Simulation summary

| Crystal | Symmetry | Method | Result |
|---|---|---|---|
| LaCoRhAs2 | P4/nmm | r2SCAN | volume of the conventional unit cell 179.5 Å³; number of formula units Z 2 |
| Ag2ZnTeI2 | Pmn21 | r2SCAN+rVV10 | volume of the unit cell (Z = 2) 384.0 Å³ |